DFT results

Q: What does r2SCAN meta-GGA give for Co₁₀FeB₃ (space group Fm3̄m)?
A: The modulus of rigidity is 85 GPa and the Young's modulus is 227 GPa.